Computed values

PBEsol predicts that BaAu2ZnGa in I-4m2 has a volume of the unit cell (10 atoms) of 222.6 Å³.
PBE predicts that KV2Se4 in No. 2 has a volume of the unit cell of 351.7 Å³, a number of formula units Z of 2 and a volume per atom of 25.12 Å³.
PET-MAD-S 1.6 (machine-learned potential) gives Y3Pd3Zn2Cd in No. 38 a volume of the unit cell (18 atoms) of 363.9 Å³ and a volume per atom of 20.21 Å³.
r2SCAN gives SbN3 in No. 146 a volume of the unit cell (hexagonal axes) of 153.6 Å³ and a number of atoms in the cell of 12.